Simulation summary

Calculations on cuprite cuprous oxide with PBEsol yield a cell volume (6 atoms) of 75.18 Å³.
With vdW-DF3-opt2, we obtain for PtCu2 (space group C2/m) a volume of the conventional unit cell (12 atoms) of 154.6 Å³ and a volume per atom of 12.88 Å³.
Calculations on SrScAgTe3 (space group Cmcm) with PBEsol yield a cell volume of 667.5 Å³ and a number of formula units Z of 4.
With r2SCAN, we obtain for SrLa2Cu6 (space group P6/mmm) a unit cell volume (Z = 1) of 189.5 Å³.
Calculations on BaIr2Sb2 (space group I4/mmm) with PBEsol yield a volume of the unit cell (10 atoms) of 241.2 Å³ and a volume per atom of 24.12 Å³.
Calculations on MnZnSn (space group P4/nmm) with PBEsol (remark: not the ground state) yield a unit cell volume of 98.24 Å³ and a number of formula units Z of 2.
Calculations on Ce2Cr2Mn6Al9 (space group R-3m) with r2SCAN yield a cell volume (hexagonal axes) of 946.8 Å³ and a number of formula units Z of 3.
With r2SCAN, we obtain for W3MoGeSi7 (space group Amm2) a cell volume of 326.9 Å³, a number of formula units Z of 2 and a volume per atom of 13.62 Å³.
With r2SCAN0, we obtain for low kalsilite (KAlSiO4) a conventional cell volume of 198.8 Å³ and a number of formula units Z of 2.
With r2SCAN, we obtain for FeCdGa5 (space group Ama2) a cell volume V (Z = 4) of 448.9 Å³ and a volume per atom of 16.03 Å³.
Calculations on ScTaN2O (space group P4mm) with LDA yield a volume of the conventional unit cell of 66.05 Å³ and a number of atoms in the cell of 5.
Calculations on AgTaP2 (space group R-3m) with PBE yield a cell volume V (hexagonal axes) of 211.2 Å³ and a number of atoms in the cell of 12.
With PBEsol, we obtain for Cd3Pt4Hg (space group I4/mmm) a volume of the unit cell of 268.1 Å³ and a number of formula units Z of 2.
Calculations on fluorite-type nickel disilicide with PBEsol yield a volume of the conventional unit cell of 156.5 Å³ and a number of formula units Z of 4.
With r2SCAN+U, we obtain for LiCuO2 (space group P63/m) a volume of the unit cell of 348.5 Å³ and a number of formula units Z of 6.
Calculations on Pd5B2 (space group C2/c) with r2SCAN yield a volume of the unit cell (Z = 4) of 347.8 Å³ and a volume per atom of 12.42 Å³.